crystal, symmetry, functional, distance to the next valence band [eV]
Mg2In2S5, R3m, r2SCAN+rVV10, 0.12
C4H6N4, C2/c, r2SCAN+rVV10, 0.01